Simulation summary

We ran r²SCAN on largely disordered Cr3Sr on amorphous Al2O3 with 2 O/nm² between them (remark: a learned potential made the glass; this method failed its lab check) and found that its effective work function is 3.328 eV.